Computed values

formula, space group, theory, result
PtCo8, I4/mmm, r²SCAN, unit cell volume (18 atoms) 205.7 Å³
Sr3ScVO6, C2/c, PBE+U, volume of the conventional unit cell (Z = 4) 620.8 Å³
Ga3In2P3S3, Pmm2, PET-MAD-S 1.6 (machine-learned potential), unit cell volume (11 atoms) 254.2 Å³; volume per atom 23.11 Å³
Ca3Ag2Sn2Sb4, P-3m1, rev-vdW-DF2, volume of the unit cell (11 atoms) 320.5 Å³